First-principles data

LAK predicts that orthorhombic InLaO$_{3}$ has a unit-cell volume (20 atoms) of 290.2 Å³.
r²SCAN+rVV10 predicts that Sc$_{2}$LaO$_{4}$ (space group Cmcm, No. 63) has a unit cell volume (Z = 4) of 353.4 Å³.